Calculated properties

[r2SCAN+rVV10] Ba2U(SH)S4 in Cmc21: convex hull distance ΔE_hull = 10 meV per atom, cohesion energy = 4.90 eV/atom, volumetric mass density = 4.90 g/cc, energy of formation including the spin-orbit interaction = -1.781 eV/atom
[r2SCAN shifted to the HSE06 gap] CaGe(BO3)2 in R-3, #148: refractive index n (λ → ∞) = 1.73, ε∞ = 2.98, index of refraction at 589 nm = 1.74, optical birefringence (λ → ∞) = 0.072, optical anisotropy Δn (589 nm) = 0.075, Abbe coefficient = 68
[GGA-PBEsol] NiPt in Pmma, #51, at 9 GPa: atomic volume = 12.4 Å^3/atom
[r²SCAN] Sc2Ga9Al in P4/mmm: absorption cross section per particle volume (C_abs/V) for a small sphere immersed in water, 400 to 700 nm = 7.2 μm²/μm³, absorption cross section per particle volume (C_abs/V) for a small sphere immersed in water, 700 to 1350 nm = 1.9 μm²/μm³
[r²SCAN] CaPt2Ga2 in P4/nmm: shear modulus of elasticity = 32.0 GPa, modulus of elasticity = 88.1 GPa, Poisson's ratio ν = 0.38, volumetric mass density = 10.2 g/cc, B = 118 GPa, universal anisotropy index A^U = 0.67
[r2SCAN with HSE06 band edges] anatase TiO2 in I41/amd, #141, nitrogen in an interstitial position (N_i): no-phonon line energy for hole trapping by the defect in charge state -1 = 2.01 eV, dFC (hole capture, initial charge state -1) = 1.11 eV, mean energy of the phonons coupled to hole capture by a centre of charge -1 = 57 meV, Huang–Rhys factor S (lower bound, hole capture, q = -1) = 19.7, classical activation energy for non-radiative capture of a hole by the defect with charge -1 = 0.18 eV, emission peak energy for radiative hole capture in charge state -1 = 0.89 eV
[r2SCAN+rVV10] BiGaTe2 in R-3m, #166: band gap pressure coefficient = -122 meV/GPa, computed dE_g/d ln V = 4.75 eV, computed change in the smallest direct energy gap per unit volumetric strain = 5.02 eV, B = 38.8 GPa
[r2SCAN + SOC] NH4BAsO4F in Cc, #9: Eg (r2SCAN+SOC) = 5.55 eV